r²SCAN shifted to the HSE06 gap gives CaAsP (space group C2) a refractive index in the long-wavelength limit of 3.39, an ε_inf of 11.5, a refractive index at 589 nm of 3.89, a birefringence in the long-wavelength limit of 0.588, a birefringence Δn at 589 nm of 0.508 and an absorption threshold for vertical transitions at α = 1 μm⁻¹ of 1.25 eV.

r²SCAN+U+rVV10 shifted to the HSE06 gap gives Rb2WCl6 (space group C2/m) a refractive index in the long-wavelength limit of 1.91, an ε_inf of 3.65, a refractive index at 589 nm of 1.99, an absorption threshold for vertical transitions at α = 1 μm⁻¹ of 1.56 eV, a computed onset–gap separation (E_onset − E_gap) of 0.22 eV and an absorption threshold for vertical transitions at α = 10 μm⁻¹ of 2.95 eV.

r²SCAN+rVV10 shifted to the HSE06 gap predicts that C20H14CuO10 (space group P-1) has a refractive index in the long-wavelength limit of 1.81, an ε_inf of 3.29, a refractive index at 589 nm of 1.86, a birefringence in the long-wavelength limit of 0.519, a birefringence Δn at 589 nm of 0.589 and an Abbe number V_d of 22.

r²SCAN shifted to the HSE06 gap predicts that Sr2ZnN2 (space group I4/mmm) has a refractive index in the long-wavelength limit of 2.36, an ε_inf of 5.59, a refractive index at 589 nm of 2.69, a birefringence in the long-wavelength limit of 0.540, a birefringence Δn at 589 nm of 0.972 and an absorption threshold for vertical transitions at α = 1 μm⁻¹ of 2.24 eV.

r²SCAN shifted to the HSE06 gap predicts that NiMo2Re2S8 (space group Imm2) has a refractive index in the long-wavelength limit of 3.43, an ε_inf of 11.8, a refractive index at 589 nm of 3.74, a birefringence in the long-wavelength limit of 0.098, a birefringence Δn at 589 nm of 0.628 and an absorption threshold for vertical transitions at α = 1 μm⁻¹ of 1.65 eV.

r²SCAN shifted to the HSE06 gap predicts that Cs4AmO5 (space group I4) has a refractive index in the long-wavelength limit of 1.88, an ε_inf of 3.54, a refractive index at 589 nm of 1.96, a birefringence in the long-wavelength limit of 0.146, a birefringence Δn at 589 nm of 0.185 and an absorption threshold for vertical transitions at α = 1 μm⁻¹ of 2.28 eV.

r²SCAN shifted to the HSE06 gap predicts that ZnAlF5 (space group C2/c) has a refractive index in the long-wavelength limit of 1.41, an ε_inf of 2.00, a refractive index at 589 nm of 1.42, a birefringence in the long-wavelength limit of 0.013, a birefringence Δn at 589 nm of 0.013 and an Abbe number V_d of 120.

r²SCAN shifted to the HSE06 gap gives LiAuCl4 (space group C2/c) a refractive index in the long-wavelength limit of 1.98, an ε_inf of 3.93, a refractive index at 589 nm of 2.09, a birefringence in the long-wavelength limit of 0.130, a birefringence Δn at 589 nm of 0.144 and an Abbe number V_d of 10.